Computed values

[r2SCAN] Ba3CrNp2O9 in P-3m1, no. 164: electron density-of-states effective mass = 6.4 m₀, CB effective density of states at 300 K = 4.1e+20 per cm³, energy separation to the next conduction band of the same spin = 0.00 eV, separation between the spin-up and spin-down conduction band minima = 0.45 eV, hole effective mass mp* = 5.8 m₀, density of states effective mass of holes = 3.6 m₀
[r2SCAN] Ba2O5Te in C2/c, no. 15: electron density-of-states effective mass = 0.59 m₀, CB effective density of states at 300 K = 1.1e+19 per cm³, energy separation to the next conduction band = 1.61 eV, hole effective mass mp* = 5.2 m₀, density of states effective mass of holes = 7.0 m₀, NV (300 K) = 4.6e+20 per cm³
[r2SCAN+rVV10] Ag2PdBr4 in Cmce: electron density-of-states effective mass = 3.1 m₀, CB effective density of states at 300 K = 1.4e+20 per cm³, energy separation to the next conduction band = 0.00 eV, hole effective mass mp* = 0.78 m₀, density of states effective mass of holes = 1.0 m₀, NV (300 K) = 2.7e+19 per cm³
[r2SCAN] BO7PZn3 in Cm, no. 8: electron density-of-states effective mass = 0.45 m₀, CB effective density of states at 300 K = 7.5e+18 per cm³, energy separation to the next conduction band = 2.33 eV, hole effective mass mp* = 2.3 m₀, density of states effective mass of holes = 4.5 m₀, NV (300 K) = 2.4e+20 per cm³
[r2SCAN] GaNbO4 in Pnc2: electron density-of-states effective mass = 13 m₀, CB effective density of states at 300 K = 1.2e+21 per cm³, energy separation to the next conduction band = 0.00 eV, hole effective mass mp* = 2.3 m₀, density of states effective mass of holes = 6.2 m₀, NV (300 K) = 3.9e+20 per cm³
[r2SCAN+rVV10] B2O12Pb6W in Cmcm, no. 63: electron density-of-states effective mass = 1.2 m₀, CB effective density of states at 300 K = 3.2e+19 per cm³, energy separation to the next conduction band = 0.17 eV, hole effective mass mp* = 1.0 m₀, density of states effective mass of holes = 1.2 m₀, NV (300 K) = 3.2e+19 per cm³
[r2SCAN] GeMg6Sn2 in Immm, no. 71: electron density-of-states effective mass = 0.52 m₀, CB effective density of states at 300 K = 9.3e+18 per cm³, energy separation to the next conduction band = 0.01 eV, hole effective mass mp* = 0.29 m₀, density of states effective mass of holes = 0.75 m₀, NV (300 K) = 1.6e+19 per cm³
[r2SCAN] La(HCO2)3 in R3m: electron density-of-states effective mass = 3.6 m₀, CB effective density of states at 300 K = 1.7e+20 per cm³, energy separation to the next conduction band = 0.00 eV, hole effective mass mp* = 2.6 m₀, density of states effective mass of holes = 16 m₀, NV (300 K) = 1.6e+21 per cm³
[r2SCAN] O6V2Zn in P-31m, no. 162: electron density-of-states effective mass = 8.0 m₀, CB effective density of states at 300 K = 5.7e+20 per cm³, energy separation to the next conduction band = 0.01 eV, hole effective mass mp* = 1.3 m₀, density of states effective mass of holes = 7.5 m₀, NV (300 K) = 5.2e+20 per cm³
[r2SCAN+rVV10] C7H12N6 in P-1, no. 2: electron density-of-states effective mass = 8.5 m₀, CB effective density of states at 300 K = 6.2e+20 per cm³, energy separation to the next conduction band = 0.16 eV, hole effective mass mp* = 5.0 m₀, density of states effective mass of holes = 5.5 m₀, NV (300 K) = 3.2e+20 per cm³
[r2SCAN+U+rVV10] BrFeI in P-1, no. 2: electron density-of-states effective mass = 17 m₀, CB effective density of states at 300 K = 1.7e+21 per cm³, energy separation to the next conduction band of the same spin = 0.00 eV, hole effective mass mp* = 1.3 m₀, density of states effective mass of holes = 3.6 m₀, NV (300 K) = 1.7e+20 per cm³
[r2SCAN+U] Li3Ni2O6Sb in C2/m, no. 12: electron density-of-states effective mass = 0.52 m₀, CB effective density of states at 300 K = 9.5e+18 per cm³, energy separation to the next conduction band of the same spin = 0.53 eV, hole effective mass mp* = 7.0 m₀, density of states effective mass of holes = 9.9 m₀, NV (300 K) = 7.8e+20 per cm³
[r2SCAN] Cs2F6GaNa in R-3m, no. 166: electron density-of-states effective mass = 0.50 m₀, CB effective density of states at 300 K = 8.9e+18 per cm³, energy separation to the next conduction band = 1.35 eV, hole effective mass mp* = 35 m₀, density of states effective mass of holes = 26 m₀, NV (300 K) = 3.4e+21 per cm³
[r2SCAN+rVV10] Al3Br12Nd in P3_121, no. 152: electron density-of-states effective mass = 17 m₀, CB effective density of states at 300 K = 1.7e+21 per cm³, energy separation to the next conduction band = 0.00 eV, density of states effective mass of holes = 14 m₀, NV (300 K) = 1.3e+21 per cm³, splitting of the top two valence bands = 0.00 eV
[r2SCAN] BaB4S7 in Pmn21: electron density-of-states effective mass = 1.2 m₀, CB effective density of states at 300 K = 3.2e+19 per cm³, energy separation to the next conduction band = 0.19 eV, hole effective mass mp* = 1.5 m₀, density of states effective mass of holes = 2.4 m₀, NV (300 K) = 9.3e+19 per cm³
[r2SCAN] HgLiO4P in P-42_1m, no. 113: electron density-of-states effective mass = 0.44 m₀, CB effective density of states at 300 K = 7.4e+18 per cm³, energy separation to the next conduction band = 1.28 eV, hole effective mass mp* = 1.8 m₀, density of states effective mass of holes = 8.0 m₀, NV (300 K) = 5.6e+20 per cm³
[r2SCAN+rVV10] InLaTe2 in Amm2, no. 38: electron density-of-states effective mass = 0.68 m₀, CB effective density of states at 300 K = 1.4e+19 per cm³, energy separation to the next conduction band = 0.59 eV, hole effective mass mp* = 0.31 m₀, density of states effective mass of holes = 0.69 m₀, NV (300 K) = 1.4e+19 per cm³
[r2SCAN+rVV10] C14H11NO2 in P-1: electron density-of-states effective mass = 7.9 m₀, CB effective density of states at 300 K = 5.6e+20 per cm³, energy separation to the next conduction band = 0.21 eV, hole effective mass mp* = 7.3 m₀, density of states effective mass of holes = 9.1 m₀, NV (300 K) = 6.9e+20 per cm³
[r2SCAN+rVV10] Cl6InKNb in P-31c, no. 163: electron density-of-states effective mass = 3.4 m₀, CB effective density of states at 300 K = 1.6e+20 per cm³, energy separation to the next conduction band of the same spin = 0.00 eV, separation between the spin-up and spin-down conduction band minima = 0.56 eV, hole effective mass mp* = 2.9 m₀, density of states effective mass of holes = 4.4 m₀
[r2SCAN] U3Pd3Sb4 in I-43d: electron density-of-states effective mass = 11 m₀, CB effective density of states at 300 K = 9.3e+20 per cm³, energy separation to the next conduction band of the same spin = 0.00 eV, hole effective mass mp* = 3.0 m₀, density of states effective mass of holes = 4.0 m₀, NV (300 K) = 2e+20 per cm³
[r2SCAN+rVV10] Rb2PH in Pnma: electron density-of-states effective mass = 0.33 m₀, CB effective density of states at 300 K = 4.7e+18 per cm³, energy separation to the next conduction band = 0.60 eV, hole effective mass mp* = 3.7 m₀, density of states effective mass of holes = 8.1 m₀, NV (300 K) = 5.8e+20 per cm³
[r2SCAN+rVV10] Al(OH)2I·2H2O in C2/c, no. 15: electron density-of-states effective mass = 0.39 m₀, CB effective density of states at 300 K = 6.1e+18 per cm³, energy separation to the next conduction band = 1.69 eV, hole effective mass mp* = 10 m₀, density of states effective mass of holes = 13 m₀, NV (300 K) = 1.1e+21 per cm³
[r2SCAN] Ag2NpS6Y2 in C2/m, no. 12: electron density-of-states effective mass = 6.4 m₀, CB effective density of states at 300 K = 4.1e+20 per cm³, energy separation to the next conduction band of the same spin = 0.00 eV, hole effective mass mp* = 2.0 m₀, density of states effective mass of holes = 2.5 m₀, NV (300 K) = 1e+20 per cm³
[r2SCAN] Cl5GaNa4 in C2/m, no. 12: electron density-of-states effective mass = 3.4 m₀, CB effective density of states at 300 K = 1.5e+20 per cm³, energy separation to the next conduction band = 0.87 eV, hole effective mass mp* = 3.3 m₀, density of states effective mass of holes = 4.8 m₀, NV (300 K) = 2.7e+20 per cm³
[r2SCAN] Na4PmS8Tb3 in R-3m, no. 166: electron density-of-states effective mass = 1.2 m₀, CB effective density of states at 300 K = 3.1e+19 per cm³, energy separation to the next conduction band = 0.00 eV, hole effective mass mp* = 1.2 m₀, density of states effective mass of holes = 2.5 m₀, NV (300 K) = 1e+20 per cm³
[r2SCAN+rVV10] HRb3S in P-1, no. 2: electron density-of-states effective mass = 1.9 m₀, CB effective density of states at 300 K = 6.7e+19 per cm³, energy separation to the next conduction band = 0.25 eV, hole effective mass mp* = 7.3 m₀, density of states effective mass of holes = 7.9 m₀, NV (300 K) = 5.5e+20 per cm³
[r2SCAN] FeRuTe4 in P2/m, no. 10: electron density-of-states effective mass = 1.8 m₀, CB effective density of states at 300 K = 6e+19 per cm³, energy separation to the next conduction band = 0.01 eV, hole effective mass mp* = 0.49 m₀, density of states effective mass of holes = 0.76 m₀, NV (300 K) = 1.7e+19 per cm³
[r2SCAN+rVV10] BiRb2Te4U in P2/m, no. 10: electron density-of-states effective mass = 0.41 m₀, CB effective density of states at 300 K = 6.7e+18 per cm³, energy separation to the next conduction band of the same spin = 0.00 eV, hole effective mass mp* = 4.8 m₀, density of states effective mass of holes = 6.0 m₀, NV (300 K) = 3.7e+20 per cm³
[r2SCAN] Cu2PuS4Tl2 in C2/m, no. 12: electron density-of-states effective mass = 8.3 m₀, CB effective density of states at 300 K = 6e+20 per cm³, energy separation to the next conduction band of the same spin = 0.05 eV, hole effective mass mp* = 2.0 m₀, density of states effective mass of holes = 4.4 m₀, NV (300 K) = 2.4e+20 per cm³
[r2SCAN+rVV10] AsKSr in Pnma, no. 62: electron density-of-states effective mass = 0.23 m₀, CB effective density of states at 300 K = 2.8e+18 per cm³, energy separation to the next conduction band = 0.75 eV, hole effective mass mp* = 3.7 m₀, density of states effective mass of holes = 4.7 m₀, NV (300 K) = 2.6e+20 per cm³
[r2SCAN] Pt2S4Sr in P2_1/m, no. 11: electron density-of-states effective mass = 0.90 m₀, CB effective density of states at 300 K = 2.1e+19 per cm³, energy separation to the next conduction band = 0.60 eV, hole effective mass mp* = 1.3 m₀, density of states effective mass of holes = 3.3 m₀, NV (300 K) = 1.5e+20 per cm³
[r2SCAN] Zn4MnSe4S in Imm2: electron density-of-states effective mass = 0.19 m₀, CB effective density of states at 300 K = 2.1e+18 per cm³, energy separation to the next conduction band of the same spin = 0.53 eV, hole effective mass mp* = 0.96 m₀, density of states effective mass of holes = 1.7 m₀, NV (300 K) = 5.6e+19 per cm³